Calculated properties

| Compound | Space group | Theory | Remark | Piezoelectric constant d15 [pC/N] | Piezoelectric constant d24 [pC/N] | Piezoelectric constant d31 [pC/N] | Piezoelectric constant d32 [pC/N] | Piezoelectric constant d33 [pC/N] |
|---|---|---|---|---|---|---|---|---|
| CdMg2S3 | Fdd2, orthorhombic | r²SCAN | signs depend on the cell's orientation | 10.2 | -10.4 | 5.0 | -5.0 | 0.0 |